First-principles data

Q: What does r2SCAN give for OZr6 (P-31m, trigonal)?
A: The phonon cutoff frequency is 406 cm-1, the first moment of the normalized phonon density of states is 184 cm-1, the Debye temperature from the first moment of the phonon density of states is 353 K, the maximum phonon gap is 150 cm-1, the phonon zero-point energy E_ZP is 34.2 meV atom⁻¹ and the specific heat capacity at constant volume c_V (T = 298 K) is 0.287 J/(g K).

Q: What does r2SCAN give for InRhIrO6 (P-31c)?
A: The calculated band gap including spin-orbit coupling is 0.00 eV.

Task: estimate the a dielectric-dependent hybrid with spin–orbit coupling result for β-Al1.25Ga0.75O3/β-Al0.75Ga1.25O3 on β-Ga2O3(010).
Answer: conduction band offset E_c(β-Al0.75Ga1.25O3) − E_c(β-Al1.25Ga0.75O3) -0.517 eV, calculated E_g(β-Al1.25Ga0.75O3) 6.367 eV and calculated E_g(β-Al0.75Ga1.25O3) 5.781 eV

Q: What does r²SCAN+rVV10 give for InPS2Se2(10-1) surface (C2, monoclinic) (terminated by a half-occupied layer of Se over S)?
A: The outward shift δz of outer Se atoms with respect to mid-slab is 0.03 angstrom.